DFT results

Within r2SCAN+U+rVV10, Cs$_{3}$CoCl$_{5}$ (#140) is found to have a phonon entropy at 50 K of 90.0 J/(mol K), a phonon entropy at 100 K of 195.3 J/(mol K), a phonon entropy at 200 K of 329.4 J/(mol K), a phonon entropy at 298 K of 414.0 J/(mol K), a phonon entropy at 600 K of 567.9 J/(mol K) and a phonon entropy at 1000 K of 681.3 J/(mol K).
Within r2SCAN+rVV10, vacancy-ordered double perovskite Cs$_{2}$TeCl$_{6}$ (#225) is found to have a phonon entropy at 50 K of 77.4 J/(mol K), a phonon entropy at 100 K of 176.4 J/(mol K), a phonon entropy at 200 K of 308.7 J/(mol K), a phonon entropy at 298 K of 393.3 J/(mol K), a phonon entropy at 600 K of 547.2 J/(mol K) and a phonon entropy at 1000 K of 661.5 J/(mol K).
La$_{3}$SbO$_{7}$ (#63) was studied in DFT (r2SCAN), where its phonon entropy at 50 K equals 21 J/(mol K), its phonon entropy at 100 K equals 70 J/(mol K), its phonon entropy at 200 K equals 172 J/(mol K), its phonon entropy at 298 K equals 254 J/(mol K), its phonon entropy at 600 K equals 426 J/(mol K) and its phonon entropy at 1000 K equals 561 J/(mol K).
Within DFT (r2SCAN), CaZnGe$_{2}$O$_{6}$ (#15) is found to have a phonon entropy at 50 K of 13 J/(mol K), a phonon entropy at 100 K of 50 J/(mol K), a phonon entropy at 200 K of 129 J/(mol K), a phonon entropy at 298 K of 195 J/(mol K), a phonon entropy at 600 K of 342 J/(mol K) and a phonon entropy at 1000 K of 462 J/(mol K).
Zn$_{3}$GaB$_{6}$PO$_{12}$ (#160) was studied in DFT (r2SCAN), where its phonon entropy at 50 K equals 12 J/(mol K), its phonon entropy at 100 K equals 55 J/(mol K), its phonon entropy at 200 K equals 168 J/(mol K), its phonon entropy at 298 K equals 278 J/(mol K), its phonon entropy at 600 K equals 564 J/(mol K) and its phonon entropy at 1000 K equals 823 J/(mol K).
Within DFT (r2SCAN), Ag$_{2}$SO$_{3}$ (#14) is found to have a phonon entropy at 50 K of 31.2 J/(mol K), a phonon entropy at 100 K of 72.0 J/(mol K), a phonon entropy at 200 K of 132.6 J/(mol K), a phonon entropy at 298 K of 175.8 J/(mol K), a phonon entropy at 600 K of 264.6 J/(mol K) and a phonon entropy at 1000 K of 337.2 J/(mol K). In experiments on Ag2SO3 (P21/c), the standard entropy is 37.8 cal/(mol K) (298 K).
Within DFT (r2SCAN), Ag$_{2}$BiAlS$_{4}$ (#31) is found to have a phonon entropy at 50 K of 62.4 J/(mol K), a phonon entropy at 100 K of 128.8 J/(mol K), a phonon entropy at 200 K of 228.8 J/(mol K), a phonon entropy at 298 K of 299.2 J/(mol K), a phonon entropy at 600 K of 432.0 J/(mol K) and a phonon entropy at 1000 K of 532.0 J/(mol K).
Within DFT (r2SCAN), BeSiP2 (I-42d) is found to have a phonon entropy at 50 K of 1.6 J/(mol K), a phonon entropy at 100 K of 11.2 J/(mol K), a phonon entropy at 200 K of 38.4 J/(mol K), a phonon entropy at 298 K of 64.4 J/(mol K), a phonon entropy at 600 K of 123.6 J/(mol K) and a phonon entropy at 1000 K of 172.4 J/(mol K).
Within r2SCAN+rVV10, GeSb (#12) is found to have a phonon entropy at 50 K of 12.6 J/(mol K), a phonon entropy at 100 K of 31.0 J/(mol K), a phonon entropy at 200 K of 59.0 J/(mol K), a phonon entropy at 298 K of 77.4 J/(mol K), a phonon entropy at 600 K of 111.4 J/(mol K) and a phonon entropy at 1000 K of 136.6 J/(mol K).
Within r2SCAN+U, Sr2Fe2O5 (Ima2) is found to have a phonon entropy at 50 K of 14.4 J/(mol K), a phonon entropy at 100 K of 53.1 J/(mol K), a phonon entropy at 200 K of 135.9 J/(mol K), a phonon entropy at 298 K of 203.4 J/(mol K), a phonon entropy at 600 K of 343.8 J/(mol K) and a phonon entropy at 1000 K of 454.5 J/(mol K).
Within r2SCAN+rVV10, Pt2Te3 (R-3m) is found to have a phonon entropy at 50 K of 26.5 J/(mol K), a phonon entropy at 100 K of 77.5 J/(mol K), a phonon entropy at 200 K of 151.5 J/(mol K), a phonon entropy at 298 K of 199.0 J/(mol K), a phonon entropy at 600 K of 284.5 J/(mol K) and a phonon entropy at 1000 K of 348.0 J/(mol K).
BaBr$_{2}$F$_{8}$ (#82) was studied in DFT (r2SCAN), where its phonon entropy at 50 K equals 59 J/(mol K), its phonon entropy at 100 K equals 141 J/(mol K), its phonon entropy at 200 K equals 267 J/(mol K), its phonon entropy at 298 K equals 359 J/(mol K), its phonon entropy at 600 K equals 537 J/(mol K) and its phonon entropy at 1000 K equals 674 J/(mol K).
Within DFT (r2SCAN), KN5 (Pnma) is found to have a phonon entropy at 50 K of 21.0 J/(mol K), a phonon entropy at 100 K of 56.4 J/(mol K), a phonon entropy at 200 K of 103.2 J/(mol K), a phonon entropy at 298 K of 135.0 J/(mol K), a phonon entropy at 600 K of 207.0 J/(mol K) and a phonon entropy at 1000 K of 272.4 J/(mol K).
Within DFT (r2SCAN), xenotime HoPO$_{4}$ is found to have a phonon entropy at 50 K of 5.4 J/(mol K), a phonon entropy at 100 K of 22.8 J/(mol K), a phonon entropy at 200 K of 63.0 J/(mol K), a phonon entropy at 298 K of 98.4 J/(mol K), a phonon entropy at 600 K of 178.8 J/(mol K) and a phonon entropy at 1000 K of 249.0 J/(mol K).
NiInTeO$_{6}$ (#102) was studied in r2SCAN+U, where its phonon entropy at 50 K equals 9.0 J/(mol K), its phonon entropy at 100 K equals 36.9 J/(mol K), its phonon entropy at 200 K equals 104.4 J/(mol K), its phonon entropy at 298 K equals 163.8 J/(mol K), its phonon entropy at 600 K equals 297.0 J/(mol K) and its phonon entropy at 1000 K equals 405.9 J/(mol K).
Within r2SCAN+rVV10, TiNF (#59) is found to have a phonon entropy at 50 K of 2.7 J/(mol K), a phonon entropy at 100 K of 11.4 J/(mol K), a phonon entropy at 200 K of 33.6 J/(mol K), a phonon entropy at 298 K of 53.7 J/(mol K), a phonon entropy at 600 K of 98.1 J/(mol K) and a phonon entropy at 1000 K of 134.4 J/(mol K).